First-principles data

compound, symmetry, case, method, remark, result
Ca3SbN, Pm-3m, -, phonons at Γ and the response to a field (r2SCAN+rVV10), -, static dielectric constant ε_s (AMSET input) 22.3; polar phonon effective energy ħω_eff 38 meV
Cd₅ZnSe₅Te, Pmm2, "substitutional Au on the Cd site (AuCd) (site 5 of 5), 1/10 substitution", hybrid DFT (HSE06), "doubtful: a missing or small moment may come from starting with too little spin, or none", total magnetization of the cell 0.000 μ_B; maximum site-projected spin moment 0.000 μ_B
HgZnS₂, Cm, "substitutional Li on the Zn site (LiZn), site 2a: 0.75 0 0.24", DD-RSH-CAM, -, E(+/-) - E_VBM 0.47 eV; E_CBM - E(+/-) 1.44 eV
Pt₂Te₃, R3̄m, isolated Sn solute atom, r2SCAN+rVV10, it replaces Te; with a chemical potential of -0.52 eV for the replaced atom, solution energy relative to the elemental solute -0.43 eV
rutile-type nickel fluoride, -, -, r2SCAN+U, -, rms atomic displacement of nickel per Cartesian direction at 298 K 0.072 Å; rms atomic displacement of fluorine per Cartesian direction at 298 K 0.095 Å
Zr₅TiAu₂, P4̄m2, -, DFT (r2SCAN), -, Ti-site μ_spin magnitude (incl. SOC) 0.65 μ_B
CaRh₄In₆, I4̄2m, -, DFT (r2SCAN), -, atomic volume 21.5 Å3/atom
BaAl₄S₇, Pmn2₁, "substitutional Si on the Al site (SiAl), Wyckoff 4b, (x, y, z) = (0.12, 0.67, 0.4)", DD-RSH-CAM, -, E(+/-) - E_VBM 3.66 eV; E_CBM - E(+/-) 1.26 eV
Al₀.₅Ga₀.₅P/GaAs₀.₅P₀.₅ on a (001) Al₀.₅Ga₀.₅P substrate, -, -, HSE06 + SOC, -, CBO (second layer − the first layer) 0.293 eV; VBO (first layer − the second layer) -0.683 eV; computed E_g(first layer) 2.233 eV; computed E_g(second layer) 1.844 eV
InSb₂Se, R3m, -, r2SCAN+rVV10, -, electric field gradient (EFG) V_zz at indium nuclei -1.83 ×10²¹ V/m²; electric field gradient asymmetry η at the indium nucleus 0.00; absolute value of eQV_zz/h at the indium nucleus 34.2 MHz; In NQR frequency ν_NQR (highest line) 5.70 MHz; electric field gradient (EFG) V_zz at selenium nuclei 2.10 ×10²¹ V/m²; electric field gradient asymmetry η at the selenium nucleus 0.00
Fe₂VS₃, P2₁/m, -, r2SCAN+rVV10 shifted to the HSE06 gap, -, computed offset of the absorption onset above the band gap 0.02 eV; threshold energy for direct absorption of 10 per micrometer 1.17 eV; α at 589 nm (direct transitions only) 34 per μm; theoretical maximum power conversion efficiency of a 0.5 μm thick solar cell from direct absorption 28.6 %
magnesium thioaluminate, Pnma, -, DFT (r2SCAN), without LO-TO splitting, maximum zone-center phonon frequency (no LO-TO splitting) 507 cm⁻¹
Zr₂AtCl₅, Amm2, -, r2SCAN shifted to the HSE06 gap + SOC, -, ε_∞ 10.7; long-wavelength Δn 2.967; double refraction for 589 nm light 1.207; threshold energy for direct absorption of 1 per micrometer 0.88 eV
CaZn₂F₆, C2/m, -, DFT (r2SCAN), -, atomic volume 13.5 Å3/atom
Rb₂CdPuS₄, P2/m, -, r2SCAN+rVV10, -, formation enthalpy -1.45 eV/atom
Ni20Ga3B6, Fm-3m, -, DFT (r2SCAN), -, net magnetic moment μ 0.00 μB per atom